Compound; Symmetry; Method; Film's extinction coefficient k at 365 nm; Film's refractive index n at 365 nm
strontium magnesium zinc antimonide (SrMgZnSb2); P3m1; r2SCAN with the gap of HSE06, with independent particles; 2.32; 4.09
calcium palladium phosphide (Ca4Pd5P5); Cmcm; r2SCAN+rVV10, with independent particles; 1.75; 2.24